Calculated properties

With r²SCAN, we obtain for SrMg2Sb2 [P-3m1] (-1% isotropic strain within the (0001) plane) an elastic strain energy of 1.944 meV atom⁻¹ and a mean in-plane stress σ_∥ (positive = tensile) of -1.009 GPa.